| compound | space group | system | functional | remark | result |
|---|---|---|---|---|---|
| rock-salt AsIn | - | substitutional Ir impurity at the In site (IrIn), 1/16 substitution | r2SCAN+SOC | - | near-Fermi-level density of states (DOS, window half-width ≈ 0.4 eV) 0.468 states/eV per atom |
| Ru3Al2Co7 | P3m1 | - | r2SCAN meta-GGA | - | near-Fermi-level density of states (DOS, window half-width ≈ 0.4 eV) 0.902 states/eV per atom; spin polarization near the Fermi level -32.88 %; maximum atom-resolved spin moment 1.945 μB |
| Ru5Co2Ni5 | C2/m | - | r2SCAN meta-GGA | - | near-Fermi-level density of states (DOS, window half-width ≈ 0.4 eV) 1.169 states/eV per atom; spin polarization near the Fermi level -6.00 %; maximum atom-resolved spin moment 1.869 μB |
| rhombohedral Mn7S2Te5 | R3m, #160 | using the Zn7S2Te5 cell parameters | DFT (PBEsol) | - | near-Fermi-level density of states (DOS, window half-width ≈ 0.4 eV) 0.785 states/eV per atom; spin polarization near the Fermi level -29.38 %; maximum atom-resolved spin moment 4.177 μB |
| Al5BN3As3 | P3m1 | Te substituting for As (site 3 of 3), 1 in 12 | DFT-LDA | - | near-Fermi-level density of states (DOS, window half-width ≈ 0.4 eV) 0.137 states/eV per atom |
| rhombohedral C3LuNY7 | R3m, #160 | P = 3 GPa | BEEF-vdW | - | near-Fermi-level density of states (DOS, window half-width ≈ 0.4 eV) 0.761 states/eV per atom |
| tetragonal Cd2Se7Sn6Te | I4/mmm, #139 | - | TASK | - | near-Fermi-level density of states (DOS, window half-width ≈ 0.4 eV) 0.098 states/eV per atom |
| orthorhombic IrPtSi2Zr2 | Pmn21, #31 | - | M11-L | - | near-Fermi-level density of states (DOS, window half-width ≈ 0.4 eV) 0.475 states/eV per atom |
| monoclinic NiRhTa | C2, #5 | - | optPBE-vdW | - | near-Fermi-level density of states (DOS, window half-width ≈ 0.4 eV) 0.674 states/eV per atom |
| trigonal Co3Fe3Ni4 | P3m1, #156 | - | DFT (PBEsol) | - | near-Fermi-level density of states (DOS, window half-width ≈ 0.4 eV) 1.131 states/eV per atom; spin polarization near the Fermi level -37.93 %; maximum atom-resolved spin moment 2.359 μB |
| rhombohedral Cu4GaP10 | R3m, #160 | neutral missing Cu atom (VCu) (4-fold site), calculated in a cell of 30 atoms | DFT (PBEsol) | - | near-Fermi-level density of states (DOS, window half-width ≈ 0.4 eV) 0.410 states/eV per atom |
| cubic CoRh7 | Fm-3m, #225 | neutral Co on the Rh site (CoRh) (next to 2 Co and 10 Rh), calculated in a cell of 32 atoms | DFT (PBEsol) | not the ground state | near-Fermi-level density of states (DOS, window half-width ≈ 0.4 eV) 1.383 states/eV per atom; spin polarization near the Fermi level -0.87 %; maximum atom-resolved spin moment 1.884 μB |